Task: estimate the HSE06 result for the neutral O self-interstitial (O_{i}) in tetragonal WLiFrO4 (I-4) (28-atom cell, chemical potentials of the pure elements).
Answer: formation energy 2.54 eV

Task: estimate the r2SCAN result for orthorhombic Ba2GeS3F2 (Pnma).
Answer: theoretical least direct gap 3.29 eV

Q: What does vdW-DF-cx give for orthorhombic CdMgSSe (Pmm2) (1 GPa)?
A: The theoretical band gap is 1.77 eV.

Q: What does r²SCAN+rVV10 give for the BiI3 homobilayer?
A: The work of separation is 0.184 J/m², the shear stiffness is 9.2 GPa/nm and the gap between the layers' outermost nuclei is 3.368 Å.

Q: What does HSEsol give for 2H-MoTe2 (applied [1-100]–[0001] shear of +1.5%)?
A: The theoretical band gap is 1.16 eV.
When unstrained MoTe2 (P63/mmc) is measured, the band gap is 1.0 eV (indirect, bulk).

Task: estimate the HSE06 result for triclinic CrCu2Ba2F12 (P-1).
Answer: theoretical least direct gap 0.57 eV

Q: What does r2SCAN give for trigonal Fe2Si (P-3m1)?
A: The net magnetic moment is 0.00 μB/atom.

Q: What does HSE06 give for tetragonal Al3NiAg2 (P4/mmm)?
A: The lowest optical phonon at the zone centre (negative if imaginary) is 62.10 cm⁻¹.

Q: What does SevenNet-0 (machine-learned potential) give for monoclinic Pt3CaSr2Si6 (C2/m) (remark: without LO-TO splitting)?
A: The highest zone-center phonon frequency is 325 cm-1.

Task: estimate the r2SCAN result for orthorhombic Al11Sr3 (Immm).
Answer: permittivity at 633 nm (ε1) -4.0 and permittivity at 633 nm (ε2) 28

Q: What does r2SCAN give for rhombohedral Re2MgBa2N6 (R-3m)?
A: The hole mass (in the ab plane) is 1.1 m_e and the hole mass (along c) is 5.9 m_e.

Task: estimate the r²SCAN+U result for K2LiPuCl5 (Cmc21).
Answer: mean Bader charge (K) 0.87 e, mean Bader charge (Li) 0.90 e, mean Bader charge (Pu) 1.56 e and mean Bader charge (Cl) -0.84 e

Q: What does PBEsol give for hexagonal BaHOBr (P6_3mc) (remark: doubtful: two programs disagree under PBEsol)?
A: The hole mass (harmonic mean over directions) is 2.947 m_e.

Q: What does r²SCAN+rVV10 give for trigonal SnAlS2 (P3m1)?
A: The mean Bader basin volume (Al) is 4.4 Å³, the mean Bader basin volume (Sn) is 27.6 Å³ and the mean Bader basin volume (S) is 25.4 Å³.

Q: What does HSE06 give for the (111) surface of FeKCs2F6 double perovskite (outermost layer half a plane of K, subsurface Cs, from the bulk band edges)?
A: The surface electron affinity is 0.98 eV.

Q: What does r²SCAN+rVV10 give for tetragonal InZn2AgTe4 (I-42m)?
A: The bulk modulus is 48 GPa.

Task: estimate the r²SCAN+rVV10 result for Sr2Si2Se5 (P21/c).
Answer: energy above hull 0.0 meV/atom, cohesive energy 4.36 eV/atom and density 4.49 g/cm³

Task: estimate the r²SCAN+rVV10 shifted to the HSE06 gap result for monoclinic TbLaNBr3 (C2/m).
Answer: refractive index at long wavelengths 2.07, electronic permittivity 4.30, refractive index at 589 nm 2.14, birefringence at long wavelengths 0.064, birefringence at 589 nm 0.080 and Abbe number 21

Task: estimate the HSE06 result for Mg3IrO6 (R-3).
Answer: theoretical band gap 2.00 eV

Task: estimate the r2SCAN result for the (10-15) surface of trigonal Lu3B3N (P-3m1).
Answer: work function 3.11 eV

Q: What does r²SCAN + spin-orbit coupling give for tetragonal SbBO4 (I4_1/amd)?
A: The valence spin splitting is 0.00 meV, the valence spin splitting coefficient α is 0.00 eV Å, the conduction spin splitting is 0.00 meV and the conduction spin splitting coefficient α is 0.00 eV Å.

Task: estimate the MACE-MPA-0 (machine-learned potential) result for cubic GaPdZr6 (Pm-3).
Answer: shear modulus (Hill average) 41.39 GPa, Young's modulus (Hill average) 109.5 GPa, elastic constant C11 173.5 GPa, elastic constant C12 68.24 GPa, elastic constant C44 35.22 GPa and Poisson's ratio (Hill average) 0.323

Task: estimate the HSE06 result for triclinic NiBrCl2 (P-1).
Answer: theoretical band gap 2.29 eV

Task: estimate the r²SCAN+rVV10 result for orthorhombic Bi3In5 (Cmmm).
Answer: states at the Fermi level 0.54 per eV per atom

Task: estimate the r2SCAN result for hexagonal CuGe (P6_3/mmc).
Answer: electron phonon coupling lambda 0.61, three lowest branches share of lambda 62 %, superconducting temperature 1.8 K, superconducting temperature anisotropic 2.2 K, superconducting temperature by McMillan's formula 2.0 K and superconducting temperature by Allen and Dynes formula 2.1 K

Task: estimate the r²SCAN+rVV10 result for trigonal NiBiSe (P3m1).
Answer: field gradient Vzz (Bi) 25.4 ×10²¹ V/m², field gradient's asymmetry (Bi) 0.00, quadrupole coupling size (Bi) 259 MHz, highest NQR line (Bi) 43.2 MHz, field gradient Vzz (Ni) 1.54 ×10²¹ V/m² and field gradient's asymmetry (Ni) 0.00

Q: What does r2SCAN give for tetragonal SnGeSi2 (I-42d)?
A: The bulk modulus is 73 GPa.

Q: What does r2SCAN give for cubic Ca16Si17N34 (F-43m)?
A: The net magnetic moment is 0.02 μB/atom.

Task: estimate the r²SCAN with HSE06 band edges result for a N atom occupying an O lattice site (N_{O}) in triclinic Ba3V2O18P4 (P-1) (crystallographic site 2i, (x, y, z) = (0.05, 0.48, 0.13)).
Answer: unpaired electrons (charge +3) 0.00, unpaired electrons (charge +2) 1, unpaired electrons (charge +1) 0.00, unpaired electrons (charge 0) 1 and unpaired electrons (charge -1) 0.00

Task: estimate the HSE06 result for the (100) surface of LaRuCoB2 (I-4m2) (9.4 Å film).
Answer: density of states within about 0.2 eV of the Fermi level 0.263 states/eV per atom

Task: estimate the r²SCAN+rVV10 shifted to the HSE06 gap result for monoclinic Ac2SmK3Te6 (C2/m).
Answer: refractive index at long wavelengths 2.40, electronic permittivity 5.76, refractive index at 589 nm 2.65, birefringence at long wavelengths 0.139, birefringence at 589 nm 0.228 and onset of direct absorption at 1 per μm 2.80 eV

Task: estimate the PBE0 result for a C atom occupying an O lattice site complexed with a Cu interstitial (C_{O}–Cu_{i}) in monoclinic HfO2 (P2_1/c) (remark: the host may rearrange around C_O–Cu_i(-3); a level of C_O–Cu_i may be missing).
Answer: transition level above valence band (-1/-3) 5.86 eV